DFT results

Compound; Symmetry; System; experimental value; Functional; Remark; Result
Cu₅Cl₇; P-1; -; -; r2SCAN; -; "energy above the convex hull 31 meV atom⁻¹; cohesive energy 3.05 eV atom⁻¹; D(EF) 0.40 per eV per atom; bare electronic specific heat coefficient γ 11.3 mJ/(mol K²); density 3.79 g/cm³"
InNiCoMn; F-43m; -; -; r2SCAN; -; "energy above the convex hull 62 meV atom⁻¹; cohesive energy 3.91 eV atom⁻¹; D(EF) 0.32 per eV per atom; bare electronic specific heat coefficient γ 3.00 mJ/(mol K²); density 8.80 g/cm³"
VTa₂C₃; C2/m; -; -; r2SCAN; -; "energy above the convex hull 45 meV atom⁻¹; cohesive energy 7.85 eV atom⁻¹; D(EF) 0.31 per eV per atom; bare electronic specific heat coefficient γ 4.38 mJ/(mol K²); density 11.79 g/cm³; spin-orbit-corrected formation energy per atom -0.612 eV atom⁻¹"
HfSc5Rh4In6; Amm2; -; -; PBEsol+DMFT; -; Sommerfeld parameter γ 23.71 mJ/(mol K²)
Ni₃ZrGe₂; P6₃/mmc; -; -; PBEsol+DMFT; -; Sommerfeld parameter γ 9.834 mJ/(mol K²)
Mg₇Si₂O₁₄H₆; P6₃; -; heat capacity = 462.4 J/(mol K) (phase A, 298 K); r2SCAN; -; "CV at 50 K 23 J/(mol K); CV at 100 K 125 J/(mol K); CV at 200 K 319 J/(mol K); CV at 298 K 438 J/(mol K); CV at 600 K 589 J/(mol K); CV at 1000 K 647 J/(mol K)"
FeB; P-6m2; +1.5% uniaxial strain along [1-100]; unstrained FeB (Pnma): Sommerfeld coefficient = 10.33 mJ/(mol K²); PBEsol+DMFT; -; Sommerfeld parameter γ 2.750 mJ/(mol K²)
Ni₅Si; C2/m; -; -; PBEsol+DMFT; -; Sommerfeld parameter γ 28.182 mJ/(mol K²)
Al₂CoFe; Fm-3m; at 15 GPa; -; PET-OMAD-S (machine-learned potential); -; "softest optical mode frequency at q = 0 (negative if unstable) 282.7 cm^-1; direction-averaged CLTE at room temperature 7.037 10⁻⁶/K; average Grüneisen parameter at room temperature 1.629; constant-pressure heat capacity (Cp) at room temperature 83.20 J/(mol K); entropy (298.15 K) 74.48 J/(mol K)"
Sn₆Pd₄Ca; I-42m; -; -; r2SCAN; -; "energy above the convex hull 85 meV atom⁻¹; cohesive energy 3.90 eV atom⁻¹; D(EF) 0.53 per eV per atom; bare electronic specific heat coefficient γ 13.9 mJ/(mol K²); density 7.86 g/cm³; spin-orbit-corrected formation energy per atom -0.439 eV atom⁻¹"
Mg₂Sr₂P₃; C2/m; -; -; r2SCAN; -; "lattice vibrational entropy at 50 K 16.1 J/(mol K); lattice vibrational entropy at 100 K 60.9 J/(mol K); lattice vibrational entropy at 200 K 144.9 J/(mol K); lattice vibrational entropy at 298 K 205.8 J/(mol K); lattice vibrational entropy at 600 K 322.0 J/(mol K); lattice vibrational entropy at 1000 K 410.2 J/(mol K)"
calcium ferrite-type Al₂MgO₄; Pnma; -; Al2MgO4 (spinel, Fd-3m): heat capacity = 120 J/(mol K); a learned potential, harmonic, at constant volume, without any electrons' part, on a structure that the potential relaxed and DFT didn't; -; harmonic heat capacity at 298 K by a learned potential 115.5 J/(mol K)
Ti₂Hf; P-62m; -; -; r2SCAN; -; "energy above the convex hull 62 meV atom⁻¹; cohesive energy 5.20 eV atom⁻¹; D(EF) 0.77 per eV per atom; bare electronic specific heat coefficient γ 5.43 mJ/(mol K²); density 7.97 g/cm³; spin-orbit-corrected formation energy per atom 0.041 eV atom⁻¹"
CuCoYSi₂; I-4m2; -; -; r2SCAN; -; "energy above the convex hull 44 meV atom⁻¹; cohesive energy 5.07 eV atom⁻¹; D(EF) 0.32 per eV per atom; bare electronic specific heat coefficient γ 3.70 mJ/(mol K²); density 5.83 g/cm³"
non-crystalline indium-tellurium-selenium (8 at.% In, 20 at.% Te and 72 at.% Se); -; -; -; r²SCAN+rVV10; a learned potential made the glass; "vibrational contribution to the entropy at room temperature 5.51 k_B per atom; phonon zero-point energy 22.0 meV atom⁻¹"
BaNiP2O7; P-1; -; -; r²SCAN+U; -; "lattice vibrational entropy at 50 K 16 J/(mol K); lattice vibrational entropy at 100 K 56 J/(mol K); lattice vibrational entropy at 200 K 134 J/(mol K); lattice vibrational entropy at 298 K 200 J/(mol K); lattice vibrational entropy at 600 K 349 J/(mol K); lattice vibrational entropy at 1000 K 476 J/(mol K)"
GaTa₄C₂; Cmcm; -; -; r²SCAN, harmonic, at constant volume; -; harmonic heat capacity at 298 K by r2SCAN 143.5 J/(mol K)
IrNi₂Mo; I-4m2; -; -; r2SCAN; -; "energy above the convex hull 15 meV atom⁻¹; cohesive energy 5.67 eV atom⁻¹; D(EF) 0.78 per eV per atom; bare electronic specific heat coefficient γ 7.36 mJ/(mol K²); density 13.33 g/cm³; spin-orbit-corrected formation energy per atom -0.163 eV atom⁻¹"
TaNb2Mo; P4/mmm; -; -; r2SCAN; -; "energy above the convex hull 31 meV atom⁻¹; cohesive energy 6.68 eV atom⁻¹; D(EF) 1.05 per eV per atom; bare electronic specific heat coefficient γ 9.88 mJ/(mol K²); density 11.09 g/cm³; spin-orbit-corrected formation energy per atom -0.072 eV atom⁻¹"
ZrNiGa; P-62m; -; -; r²SCAN+DMFT at 600 K with a fixed double counting; -; "relative DMFT spectral weight of the magnetic ions at the poorer gap edge (taken as 0 for no gap or a gap set by a wide band) 0.00 %; electronic heat capacity coefficient by DMFT 2.28 mJ/(mol K²)"
Y2Zn2Se5; P-4m2; -; -; PET-MAD, harmonic, at constant volume, on a structure that the potential relaxed and DFT didn't; -; harmonic heat capacity at 298 K by a learned potential 214.2 J/(mol K)
VRu2; Immm; -; -; PBEsol+DMFT; -; Sommerfeld parameter γ 12.363 mJ/(mol K²)
Pt₈CrV₂; C2/m; -; -; r2SCAN; -; "energy above the convex hull 42 meV atom⁻¹; cohesive energy 5.75 eV atom⁻¹; D(EF) 0.83 per eV per atom; bare electronic specific heat coefficient γ 21.6 mJ/(mol K²); density 17.51 g/cm³; spin-orbit-corrected formation energy per atom -0.437 eV atom⁻¹"
UCm4O10; I4/m; -; -; r2SCAN; -; "energy above the convex hull 0.0 meV atom⁻¹; cohesive energy 6.63 eV atom⁻¹; D(EF) 0.26 per eV per atom; bare electronic specific heat coefficient γ 0.75 ×10⁻⁴ k_B/K per atom; density 11.59 g/cm³; net magnetic moment 26 μB per formula unit"
In₂PdIr; P4/mmm; -; -; r2SCAN; -; "energy above the convex hull 35 meV atom⁻¹; cohesive energy 4.37 eV atom⁻¹; D(EF) 0.22 per eV per atom; bare electronic specific heat coefficient γ 2.04 mJ/(mol K²); density 12.83 g/cm³; spin-orbit-corrected formation energy per atom -0.350 eV atom⁻¹"
perovskite AlTi₃C; -; -; -; PBEsol; -; "softest optical mode frequency at q = 0 (negative if unstable) 228.0 cm^-1; direction-averaged CLTE at room temperature 6.107 10⁻⁶/K; average Grüneisen parameter at room temperature 1.242; constant-pressure heat capacity (Cp) at room temperature 103.80 J/(mol K); entropy (298.15 K) 107.60 J/(mol K)"
In₉Au₄Ca₁₁; Cmmm; -; -; r2SCAN; -; "energy above the convex hull 2 meV atom⁻¹; cohesive energy 3.10 eV atom⁻¹; D(EF) 0.44 per eV per atom; bare electronic specific heat coefficient γ 25.0 mJ/(mol K²); density 5.95 g/cm³; spin-orbit-corrected formation energy per atom -0.684 eV atom⁻¹"
In₂Rh₂Y; P2₁/m; -; -; r2SCAN; -; "energy above the convex hull 95 meV atom⁻¹; cohesive energy 4.59 eV atom⁻¹; D(EF) 0.56 per eV per atom; bare electronic specific heat coefficient γ 6.60 mJ/(mol K²); density 8.49 g/cm³"
Ni₂Co₂Fe₃Mn; Amm2; at 5 GPa; -; PBEsol+DMFT; -; Sommerfeld parameter γ 131.28 mJ/(mol K²)
Ru₃Co₂MnCa₃P₆; F222; -; -; PBEsol+DMFT; -; Sommerfeld parameter γ 18.65 mJ/(mol K²)
RhPTe; Pbca; -; -; r2SCAN; -; "lattice vibrational entropy at 50 K 5.1 J/(mol K); lattice vibrational entropy at 100 K 21.9 J/(mol K); lattice vibrational entropy at 200 K 55.8 J/(mol K); lattice vibrational entropy at 298 K 81.3 J/(mol K); lattice vibrational entropy at 600 K 130.5 J/(mol K); lattice vibrational entropy at 1000 K 168.3 J/(mol K)"
Bi₂Ga₂Sc₅; Cmce; -; -; r2SCAN; -; "energy above the convex hull 0.0 meV atom⁻¹; cohesive energy 4.15 eV atom⁻¹; D(EF) 0.35 per eV per atom; bare electronic specific heat coefficient γ 7.56 mJ/(mol K²); density 6.28 g/cm³; spin-orbit-corrected formation energy per atom -0.756 eV atom⁻¹"